According to PBEsol, Hg5S3Se2 (space group R3m) has a conventional cell volume (hexagonal axes) of 806.7 Å³ and a number of atoms in the cell of 30.